Co$_{2}$WB$_{3}$ (No. 11); DFT-r2SCAN; theoretical density 10.63 g/cc; energy relative to competing phases 132 meV/atom; E$_{coh}$ 6.21 eV atom⁻¹; N(E$_{F}$) 0.35 per eV per atom